DFT results

compound  symmetry  method  result
Ba(ClO3)2  Fdd2  DFT-r2SCAN  electron mass (along a) 1.9 m_e; electron mass (along c) 4.1 m_e; electron mass (along b) 6.4 m_e
NiNb2O6  P-1  r²SCAN+U  electron mass (at 18° from [11−1]) 2.1 m_e; electron mass (at 30° from [111]) 2.5 m_e; electron mass (at 16° from [1−10]) 8.8 m_e
K4W2OCl10  I4/mmm  r²SCAN+U+rVV10  electron mass (in the ab plane) 32 m_e; electron mass (along c) 4.0 m_e
CdB3O3(OH)5·H2O  P-1  r²SCAN+rVV10  electron mass (at 3° from c) 0.54 m_e; electron mass (at 19° from [1−10]) 0.56 m_e; electron mass (at 18° from [110]) 0.61 m_e
K3ZnMn2F9  P-3m1  r²SCAN+U  electron mass (in the ab plane) 0.51 m_e; electron mass (along c) 0.53 m_e
MoO2F2  Cmcm  r²SCAN+rVV10  electron mass (along a) 0.66 m_e; electron mass (along b) 0.67 m_e
NaLi3CrSbO6  C2  r²SCAN+U  electron mass (at 2° from the normal to the bc plane) 0.62 m_e; electron mass (along b) 0.65 m_e; electron mass (at 2° from c) 1.0 m_e
NaAcPdO3  Immm  DFT-r2SCAN  electron mass (along a) 0.18 m_e; electron mass (along c) 7.2 m_e; electron mass (along b) 8.1 m_e
Rb3Sr2BiO6  C2/m  DFT-r2SCAN  electron mass (at 18° from a) 0.51 m_e; electron mass (along b) 0.56 m_e; electron mass (at 18° from the normal to the ab plane) 0.58 m_e
CsScCl4  Pbcn  r²SCAN+rVV10  electron mass (along c) 23 m_e; electron mass (along a) 31 m_e
Li3NdEr2Se6  C2/m  DFT-r2SCAN  electron mass (along a) 0.42 m_e; electron mass (along b) 0.42 m_e; electron mass (normal to the ab plane) 0.54 m_e
KCeMo2O8  P-3m1  r²SCAN+U  electron mass (in the ab plane) 2.0 m_e; electron mass (along c) 30 m_e
RaCa2As2  P-3m1  r²SCAN+rVV10  electron mass (in the ab plane) 0.53 m_e; electron mass (along c) 0.82 m_e
Li4GaRh3O8  R-3m  DFT-r2SCAN  electron mass (in the ab plane) 1.0 m_e; electron mass (along c) 1.9 m_e
CsZnBP2O8  P-1  DFT-r2SCAN  electron mass (at 25° from the normal to the ac plane) 0.54 m_e; electron mass (at 11° from [1−11]) 0.55 m_e; electron mass (at 19° from [10−1]) 0.62 m_e
La2AgIrO6  R-3  DFT-r2SCAN  electron mass (in the ab plane) 1.7 m_e; electron mass (along c) 1.8 m_e
Ba2WO5  Pnma  DFT-r2SCAN  electron mass (along b) 0.57 m_e; electron mass (along a) 6.9 m_e; electron mass (along c) 25 m_e
Na4TmSc3Se8  R-3m  DFT-r2SCAN  electron mass (in the ab plane) 0.70 m_e; electron mass (along c) 1.2 m_e
FrMnSe2  C2/c  r²SCAN+rVV10  electron mass (along c) 0.67 m_e; electron mass (along b) 12 m_e; electron mass (normal to the bc plane) 19 m_e
RbBa2OsO5  Immm  DFT-r2SCAN  electron mass (along a) 0.84 m_e
SrCa2Sb2  P-3m1  r²SCAN+rVV10  electron mass (in the ab plane) 0.57 m_e; electron mass (along c) 0.98 m_e